With r2SCAN, we obtain for Ca3PI3 in Pm (on the lattice of Cd3PI3) a frequency of the lowest Γ-point optical mode (negative values denote imaginary frequencies) of 29.03 cm⁻¹, a mean clamped-ion dielectric constant of 4.335 and a direction-averaged n(0) of 2.082.